Within MS1, Rb2HfClBr5 (No. 107) is found to have a unit-cell volume (Z = 2) of 638.2 Å³.